r2SCAN with HSE06 band edges run on barium zinc oxide (BaZn2O3) (Immm), Zn on the Ba site (remark: further charges may be stable) finished: ZPL energy for hole capture by the -2 charge state = 2.75 eV, relaxation energy E_rel (hole capture, initial charge -2) = 1.43 eV, mean phonon energy ħω for hole capture at q = -2 = 24 meV, lower-bound Huang-Rhys factor for capture of a hole by the defect with charge -2 = 60.6, classical activation energy for non-radiative capture of a hole by the defect with charge -2 = 0.31 eV, luminescence peak if a centre of charge -2 captures a hole radiatively = 1.33 eV
r2SCAN with HSE06 band edges run on lanthanum tantalum oxide (LaTa3O9) (P2_1/m), La vacancy (remark: By its imaginary polar vibration the perfect crystal would distort at 0 K, and these numbers are for the undistorted form) finished: ZPL (e⁻ capture at q = -2) = 3.55 eV, Franck–Condon relaxation energy on electron trapping by the -2 charge state = 1.37 eV, mean energy of the phonons coupled to electron capture by a center of charge -2 = 58 meV, Huang–Rhys factor S (lower bound, electron capture, q = -2) = 23.8, classical electron capture barrier ΔE_b (initial charge -2) = 0.87 eV, emission peak energy for radiative electron capture in charge state -2 = 2.19 eV
r2SCAN with HSE06 band edges run on Al2CS (P-4m2), S vacancy (remark: further charges may be stable) finished: ZPL energy for hole capture by the +1 charge state = 0.85 eV, relaxation energy E_rel (hole capture, initial charge +1) = 0.51 eV, mean phonon energy ħω for hole capture at q = +1 = 43 meV, lower-bound Huang-Rhys factor for capture of a hole by the defect with charge +1 = 11.9, classical activation energy for non-radiative capture of a hole by the defect with charge +1 = 0.06 eV
r2SCAN with HSE06 band edges run on magnesium tin oxide (MgSn2O3) (Pnma), Sn interstitial (remark: further charges may be stable) finished: ZPL energy for hole capture by the +1 charge state = 0.89 eV, relaxation energy E_rel (hole capture, initial charge +1) = 0.64 eV
r2SCAN+rVV10 with HSE06 band edges run on beta-GeSe2 (P21/c), Se vacancy, site 4e at 0.17 0.02 0.19 (remark: further charges may be stable) finished: ZPL energy for hole capture by the -1 charge state = 1.82 eV, relaxation energy E_rel (hole capture, initial charge -1) = 0.53 eV, mean phonon energy ħω for hole capture at q = -1 = 18 meV, classical activation energy for non-radiative capture of a hole by the defect with charge -1 = 0.78 eV, luminescence peak if a centre of charge -1 captures a hole radiatively = 1.29 eV, 300 K emission peak width (FWHM) for capture of a VBM hole by the -1 charge state = 0.40 eV
r2SCAN with HSE06 band edges run on lutetium bismuth oxide (LuBi3O6) (R-3), Co at the Lu position, on the 3a site, fractional coordinates 0, 0, 0 (remark: further charges may be stable; Its formation energy is below zero at every Fermi level, so either the crystal takes up this defect in bulk, or a competing phase that would limit it isn't listed) finished: ZPL (e⁻ capture at q = +1) = 2.62 eV, Franck–Condon relaxation energy on electron trapping by the +1 charge state = 0.54 eV, mean energy of the phonons coupled to electron capture by a center of charge +1 = 50 meV, Huang–Rhys factor S (lower bound, electron capture, q = +1) = 10.9, classical electron capture barrier ΔE_b (initial charge +1) = 1.99 eV, emission peak energy for radiative electron capture in charge state +1 = 2.08 eV
r2SCAN with HSE06 band edges run on ordered CaZr0.5Ti0.5SiO5 (P-1), Eu at the Ca position (remark: further charges may be stable) finished: ZPL energy for hole capture by the 0 charge state = 3.04 eV, relaxation energy E_rel (hole capture, initial charge 0) = 0.75 eV, mean phonon energy ħω for hole capture at q = 0 = 70 meV, lower-bound Huang-Rhys factor for capture of a hole by the defect with charge 0 = 10.8, classical activation energy for non-radiative capture of a hole by the defect with charge 0 = 1.74 eV, luminescence peak if a centre of charge 0 captures a hole radiatively = 2.29 eV
r2SCAN with HSE06 band edges run on Ba5V3O12F (P6_3/m), Cl at the O position, on the 12i (0.09, 0.35, 0.58) site (remark: further charges may be stable) finished: ZPL energy for hole capture by the 0 charge state = 3.70 eV, relaxation energy E_rel (hole capture, initial charge 0) = 1.03 eV, mean phonon energy ħω for hole capture at q = 0 = 73 meV, lower-bound Huang-Rhys factor for capture of a hole by the defect with charge 0 = 14.2, classical activation energy for non-radiative capture of a hole by the defect with charge 0 = 1.73 eV, luminescence peak if a centre of charge 0 captures a hole radiatively = 2.67 eV
r2SCAN+rVV10 with HSE06 band edges run on BaZnSnS4 (Fdd2), Zn on Sn's site, site 16b at 0.07 0.38 0.29 (remark: further charges may be stable) finished: ZPL (e⁻ capture at q = -1) = 1.56 eV, Franck–Condon relaxation energy on electron trapping by the -1 charge state = 0.72 eV, mean energy of the phonons coupled to electron capture by a center of charge -1 = 26 meV, Huang–Rhys factor S (lower bound, electron capture, q = -1) = 28.1, classical electron capture barrier ΔE_b (initial charge -1) = 0.24 eV, emission peak energy for radiative electron capture in charge state -1 = 0.84 eV
r2SCAN+rVV10 with HSE06 band edges run on magnesium zinc telluride (MgZn2Te3) (Cc), Te on the Zn site, on the 4a site, fractional coordinates 0.0, 0.25, 0.5 finished: ZPL energy for hole capture by the -1 charge state = 1.47 eV, relaxation energy E_rel (hole capture, initial charge -1) = 0.70 eV, mean phonon energy ħω for hole capture at q = -1 = 12 meV, lower-bound Huang-Rhys factor for capture of a hole by the defect with charge -1 = 60.1, classical activation energy for non-radiative capture of a hole by the defect with charge -1 = 0.21 eV, luminescence peak if a centre of charge -1 captures a hole radiatively = 0.77 eV
r2SCAN+rVV10 with HSE06 band edges run on Ba2OSe (Pmn2_1), Se interstitial (remark: further charges may be stable) finished: ZPL energy for hole capture by the -2 charge state = 1.76 eV, relaxation energy E_rel (hole capture, initial charge -2) = 1.22 eV
hybrid DFT (HSE06) run on HgCd7Te8 (F-43m), Te on Hg's site (remark: further charges may be stable) finished: ZPL (e⁻ capture at q = +1) = 0.91 eV, Franck–Condon relaxation energy on electron trapping by the +1 charge state = 0.39 eV, mean energy of the phonons coupled to electron capture by a center of charge +1 = 14 meV, Huang–Rhys factor S (lower bound, electron capture, q = +1) = 26.6, classical electron capture barrier ΔE_b (initial charge +1) = 0.18 eV, emission peak energy for radiative electron capture in charge state +1 = 0.53 eV
r2SCAN with HSE06 band edges run on BiB2O4F (P3_2), O on the F site finished: ZPL (e⁻ capture at q = 0) = 4.29 eV, Franck–Condon relaxation energy on electron trapping by the 0 charge state = 1.61 eV, mean energy of the phonons coupled to electron capture by a center of charge 0 = 73 meV, emission peak energy for radiative electron capture in charge state 0 = 2.68 eV, luminescence band width at 300 K for capture of an electron by the defect with charge 0 = 0.86 eV
r2SCAN with HSE06 band edges run on gallium niobium oxide (GaNbO4) (C2/m), Ti at the Nb position finished: ZPL (e⁻ capture at q = 0) = 3.82 eV, Franck–Condon relaxation energy on electron trapping by the 0 charge state = 1.31 eV, mean energy of the phonons coupled to electron capture by a center of charge 0 = 61 meV, Huang–Rhys factor S (lower bound, electron capture, q = 0) = 21.5, classical electron capture barrier ΔE_b (initial charge 0) = 1.21 eV, emission peak energy for radiative electron capture in charge state 0 = 2.51 eV
r2SCAN with HSE06 band edges run on SrGa2O4 (P21), Ga on Sr's site, site 2a at 0.2 0 0.04 finished: ZPL energy for hole capture by the 0 charge state = 3.33 eV, relaxation energy E_rel (hole capture, initial charge 0) = 1.68 eV, mean phonon energy ħω for hole capture at q = 0 = 41 meV, lower-bound Huang-Rhys factor for capture of a hole by the defect with charge 0 = 40.8, classical activation energy for non-radiative capture of a hole by the defect with charge 0 = 0.41 eV, luminescence peak if a centre of charge 0 captures a hole radiatively = 1.65 eV
r2SCAN with HSE06 band edges run on Sr2GaSbO6 (I4/m), Ga vacancy finished: ZPL (e⁻ capture at q = -2) = 1.70 eV, Franck–Condon relaxation energy on electron trapping by the -2 charge state = 1.34 eV, mean energy of the phonons coupled to electron capture by a center of charge -2 = 52 meV, Huang–Rhys factor S (lower bound, electron capture, q = -2) = 26.0, classical electron capture barrier ΔE_b (initial charge -2) = 0.02 eV
hybrid DFT (HSE06) run on YAG (Y3Al5O12), N at the O position finished: ZPL (e⁻ capture at q = 0) = 3.56 eV, Franck–Condon relaxation energy on electron trapping by the 0 charge state = 1.24 eV, mean energy of the phonons coupled to electron capture by a center of charge 0 = 68 meV, Huang–Rhys factor S (lower bound, electron capture, q = 0) = 18.3, classical electron capture barrier ΔE_b (initial charge 0) = 1.07 eV, emission peak energy for radiative electron capture in charge state 0 = 2.31 eV
r2SCAN with HSE06 band edges run on Sm2O2(CN2) (P-3m1), O interstitial finished: ZPL (e⁻ capture at q = 0) = 2.98 eV, Franck–Condon relaxation energy on electron trapping by the 0 charge state = 2.92 eV
hybrid DFT (HSE06) run on barium lutetium oxide (BaLu2O4) (Pnma), Lu interstitial finished: ZPL energy for hole capture by the +2 charge state = 4.37 eV, relaxation energy E_rel (hole capture, initial charge +2) = 0.46 eV, mean phonon energy ħω for hole capture at q = +2 = 53 meV, lower-bound Huang-Rhys factor for capture of a hole by the defect with charge +2 = 8.7, classical activation energy for non-radiative capture of a hole by the defect with charge +2 = 8.24 eV, luminescence peak if a centre of charge +2 captures a hole radiatively = 3.91 eV
r2SCAN with HSE06 band edges run on Sr2CaWO6 (P21/c), F on O's site, site 4e at 0.27 0.73 0.45 (remark: further charges may be stable) finished: ZPL energy for hole capture by the 0 charge state = 3.74 eV, relaxation energy E_rel (hole capture, initial charge 0) = 1.10 eV, mean phonon energy ħω for hole capture at q = 0 = 78 meV, lower-bound Huang-Rhys factor for capture of a hole by the defect with charge 0 = 14.1, classical activation energy for non-radiative capture of a hole by the defect with charge 0 = 1.58 eV, luminescence peak if a centre of charge 0 captures a hole radiatively = 2.64 eV
r2SCAN with HSE06 band edges run on tetragonal Zn2TiO4, O interstitial finished: ZPL energy for hole capture by the -1 charge state = 2.65 eV, relaxation energy E_rel (hole capture, initial charge -1) = 1.83 eV, luminescence peak if a centre of charge -1 captures a hole radiatively = 0.82 eV, 300 K emission peak width (FWHM) for capture of a VBM hole by the -1 charge state = 0.76 eV
r2SCAN+rVV10 with HSE06 band edges run on Mg2HgSe3 (Cc), Mg vacancy, site 4a at 0.0 0.25 0.5 finished: ZPL (e⁻ capture at q = -1) = 0.94 eV, Franck–Condon relaxation energy on electron trapping by the -1 charge state = 0.55 eV, mean energy of the phonons coupled to electron capture by a center of charge -1 = 22 meV, Huang–Rhys factor S (lower bound, electron capture, q = -1) = 25.1, classical electron capture barrier ΔE_b (initial charge -1) = 0.07 eV
r2SCAN with HSE06 band edges run on ordered Ga0.5Al1.5O3 (R-3), Co at the Ga position finished: ZPL (e⁻ capture at q = +1) = 5.32 eV, Franck–Condon relaxation energy on electron trapping by the +1 charge state = 0.86 eV, mean energy of the phonons coupled to electron capture by a center of charge +1 = 86 meV, Huang–Rhys factor S (lower bound, electron capture, q = +1) = 9.9, classical electron capture barrier ΔE_b (initial charge +1) = 5.81 eV, emission peak energy for radiative electron capture in charge state +1 = 4.46 eV
hybrid DFT (HSE06) run on Hf3TiO8 (P-1), O vacancy, site 2i at 0.43 0.66 0.92 (remark: further charges may be stable) finished: ZPL energy for hole capture by the +1 charge state = 3.96 eV, relaxation energy E_rel (hole capture, initial charge +1) = 1.41 eV, mean phonon energy ħω for hole capture at q = +1 = 45 meV, lower-bound Huang-Rhys factor for capture of a hole by the defect with charge +1 = 31.4, classical activation energy for non-radiative capture of a hole by the defect with charge +1 = 1.16 eV, luminescence peak if a centre of charge +1 captures a hole radiatively = 2.55 eV